ordered Hf0.5Ti0.5O2 [P4/nbm] was studied in SevenNet-0 (machine-learned potential), where its unit-cell volume equals 126.5 Å³, its number of atoms in the cell equals 12 and its volume per atom equals 10.54 Å³.

Within r2SCAN+rVV10, C18H10Cl2O2Se2 [P-1] is found to have a conventional cell volume of 379.3 Å³, a number of formula units Z of 1 and a volume per atom of 11.16 Å³.

Within PBE, CsCl-type PdMg is found to have a volume of the conventional unit cell of 33.14 Å³, a number of formula units Z of 1 and a volume per atom of 16.57 Å³.

AlScGaInO6 [Cm] was studied in revPBE, where its unit cell volume equals 250.1 Å³ and its number of atoms in the cell equals 20.

Within PBEsol+D3(BJ), H2InI5 [P1] is found to have a unit cell volume of 246.8 Å³ and a number of atoms in the cell of 8.

Within r2SCAN+U, potassium cobalt oxide (K2CoO3) [Cmce] is found to have a unit cell volume (Z = 8) of 813.1 Å³.

Within r2SCAN, Zr2S [P-3m1] is found to have a unit cell volume (3 atoms) of 60.98 Å³.

AlBP2 [P-4m2] was studied in LDA, where its cell volume V (Z = 1) equals 61.87 Å³.

tantalum chromium silicide (TaCr2Si6) [C222] was studied in r2SCAN, where its volume of the conventional unit cell equals 228.6 Å³ and its number of atoms in the cell equals 18.

BiY3O2S4 [Cm] was studied in LDA, where its cell volume (20 atoms) equals 378.4 Å³ and its volume per atom equals 18.92 Å³.

Within r2SCAN, lead cadmium tin telluride (PbCdSn2Te4) [C2/m] is found to have a cell volume V of 511.3 Å³ and a number of formula units Z of 2.

Mo2TeSe3 [C2/m] was studied in r2SCAN+D3(BJ), where its volume of the unit cell equals 523.6 Å³ and its number of formula units Z equals 4.

Cr2Ru intermetallic [Fd-3m] was studied in PBEsol, where its unit cell volume (Z = 8) equals 285.5 Å³ and its volume per atom equals 11.89 Å³.

Within PET-OMat-S (machine-learned potential), CdC2N2Se2 [C2/c] is found to have a volume of the unit cell of 675.3 Å³, a number of formula units Z of 4 and a volume per atom of 24.12 Å³.

Within PBE+U, potassium nickel manganese fluoride (K2Ni3MnF12) [R-3m] is found to have a unit cell volume (hexagonal axes) of 819.2 Å³ and a number of atoms in the cell of 54.

Within PBEsol, GaSb2Se [C2/m] is found to have a volume of the conventional unit cell of 480.7 Å³, a number of formula units Z of 4 and a volume per atom of 30.05 Å³.